Calculations on Fr₂RbV₃F₁₂ (space group R-3) with r2SCAN+U shifted to the HSE06 gap yield a refractive index at long wavelengths of 1.54, an electronic permittivity of 2.37, a refractive index at 589 nm of 1.56, a birefringence at long wavelengths of 0.045, a birefringence at 589 nm of 0.039 and a Abbe number of 34.
Calculations on C₇H₄CuN₄O₃ (space group P-1) with r2SCAN+rVV10 shifted to the HSE06 gap yield a refractive index at long wavelengths of 1.82, an electronic permittivity of 3.32, a refractive index at 589 nm of 1.88, a birefringence at long wavelengths of 0.486, a birefringence at 589 nm of 0.553 and an onset of direct absorption at 1 per μm of 2.55 eV.
In the lab, BaB2O4 (β, R3c) shows a refractive index of 1.66 (single crystal) and a size of the birefringence of 0.12 (single crystal, at 532 nm). With r2SCAN shifted to the HSE06 gap, we obtain for barium metaborate (BaB₂O₄) (space group Imma) a refractive index at long wavelengths of 1.72, an electronic permittivity of 2.94, a refractive index at 589 nm of 1.73, a birefringence at long wavelengths of 0.019, a birefringence at 589 nm of 0.019 and a Abbe number of 81.
Calculations on Ho₃CuSiS₇ (space group P6₃) with r2SCAN shifted to the HSE06 gap yield a refractive index at long wavelengths of 2.57, an electronic permittivity of 6.61, a refractive index at 589 nm of 2.71, a birefringence at long wavelengths of 0.068, a birefringence at 589 nm of 0.089 and a Abbe number of 14.
With r2SCAN shifted to the HSE06 gap, we obtain for Na₃Cr₂PuS₆ (space group C2/m) a refractive index at long wavelengths of 2.49, an electronic permittivity of 6.22, a refractive index at 589 nm of 3.14, a birefringence at long wavelengths of 0.347, a birefringence at 589 nm of 1.128 and an onset of direct absorption at 1 per μm of 2.01 eV.
With r2SCAN+rVV10 shifted to the HSE06 gap, we obtain for CsRbPaBr₆ (space group P-31c) a refractive index at long wavelengths of 1.66, an electronic permittivity of 2.75, a refractive index at 589 nm of 1.68, a birefringence at long wavelengths of 0.015, a birefringence at 589 nm of 0.016 and a Abbe number of 39.
Calculations on MgVBO₄ (space group Cmcm) with r2SCAN+U shifted to the HSE06 gap yield a refractive index at long wavelengths of 1.91, an electronic permittivity of 3.64, a refractive index at 589 nm of 1.94, a birefringence at long wavelengths of 0.172, a birefringence at 589 nm of 0.198 and a Abbe number of 32.
Calculations on K10Be4O9 (space group P-1) with r2SCAN shifted to the HSE06 gap yield a refractive index at long wavelengths of 1.63, an electronic permittivity of 2.65, a refractive index at 589 nm of 1.65, a birefringence at long wavelengths of 0.014, a birefringence at 589 nm of 0.015 and a Abbe number of 39.
With r2SCAN+rVV10 shifted to the HSE06 gap, we obtain for Sn2GeI6 (space group P-31m) a refractive index at long wavelengths of 2.67, an electronic permittivity of 7.16, a refractive index at 589 nm of 2.98, a birefringence at long wavelengths of 0.093, a birefringence at 589 nm of 0.149 and an onset of direct absorption at 1 per μm of 2.65 eV.
With r2SCAN+rVV10 shifted to the HSE06 gap, we obtain for PbSb₂Te₄ (space group R-3m) a refractive index at long wavelengths of 5.63, an electronic permittivity of 31.7, a refractive index at 589 nm of 5.86, a birefringence at long wavelengths of 0.252, a birefringence at 589 nm of 2.046 and an onset of direct absorption at 1 per μm of 0.84 eV.
Calculations on TlAuCl₂ (space group R-3m) with r2SCAN+rVV10 shifted to the HSE06 gap yield a refractive index at long wavelengths of 2.03, an electronic permittivity of 4.10, a refractive index at 589 nm of 2.11, a birefringence at long wavelengths of 0.264, a birefringence at 589 nm of 0.282 and a Abbe number of 17.
Calculations on C₅H₆N₂O₂ (space group Ibam) with r2SCAN+rVV10 shifted to the HSE06 gap yield a refractive index at long wavelengths of 1.76, an electronic permittivity of 3.08, a refractive index at 589 nm of 1.80, a birefringence at long wavelengths of 0.453, a birefringence at 589 nm of 0.517 and a Abbe number of 23.
Calculations on Zn-kapellasite (Cu₃Zn(OH)₆Cl₂) with r2SCAN+rVV10 shifted to the HSE06 gap yield a refractive index at long wavelengths of 1.76, an electronic permittivity of 3.09, a refractive index at 589 nm of 1.79, a birefringence at long wavelengths of 0.013, a birefringence at 589 nm of 0.022 and a Abbe number of 35.
Calculations on Zr2Br3Cl (space group Pmn21) with r2SCAN+rVV10 shifted to the HSE06 gap yield a refractive index at long wavelengths of 3.08, an electronic permittivity of 9.47, a refractive index at 589 nm of 2.80, a birefringence at long wavelengths of 1.713, a birefringence at 589 nm of 0.918 and an onset of direct absorption at 1 per μm of 1.21 eV.
Calculations on RbO₂H₂F (space group P-42₁m) with r2SCAN shifted to the HSE06 gap yield a refractive index at long wavelengths of 1.44, an electronic permittivity of 2.07, a refractive index at 589 nm of 1.45, a birefringence at long wavelengths of 0.070, a birefringence at 589 nm of 0.072 and a Abbe number of 95.
With r2SCAN+rVV10 shifted to the HSE06 gap, we obtain for Ba₅Sn₂P₆ (space group Pbam) a refractive index at long wavelengths of 3.01, an electronic permittivity of 9.07, a refractive index at 589 nm of 3.48, a birefringence at long wavelengths of 0.054, a birefringence at 589 nm of 0.311 and an onset of direct absorption at 1 per μm of 1.10 eV.